Compound  Symmetry  System  Theory  Remark  Result
BiInBa2Sb  P2_1/m, #11  -  r2SCAN+rVV10  -  quadrupole coupling size (Bi) 540 MHz; highest NQR line (Bi) 83.4 MHz; field gradient Vzz (Sb) 21.0 ×10²¹ V/m²; field gradient's asymmetry (Sb) 0.04; quadrupole coupling size (Sb) 276 MHz; highest NQR line (Sb) 82.7 MHz
Zn3HgSe4  Pmn2_1, #31  iron atom occupying a zinc lattice site, site 2a at 0 0.83 0.49  r2SCAN+rVV10 with HSE06 band edges  further charges may be stable  transition level above valence band (+1/0) 0.71 eV; transition level below conduction band (+1/0) 0.98 eV
tetragonal strontium hafnate  I4/mcm, #140  fluorine atom occupying an oxygen lattice site, site 8h at 0.2 0.7 0  r2SCAN with HSE06 band edges  further charges may be stable; The perfect crystal gains by a distortion that a defect or a carrier set off in another calculation, so it is probably unstable at 0 K, and these numbers are for the undistorted form  transition level above valence band (+1/-1) 5.70 eV; transition level below conduction band (+1/-1) 0.03 eV
Rb3In(OH)6  R-3c  -  r²SCAN  -  electrons per atom (filled shells, Rb 4p) 6.0; band centre from the valence band top (filled shells, Rb 4p) -8.70 eV; electrons per atom (filled shells, In 5s) 0.6; band centre from the valence band top (filled shells, In 5s) -4.37 eV; electrons per atom (filled shells, In 5p) 0.8; band centre from the valence band top (filled shells, In 5p) -2.89 eV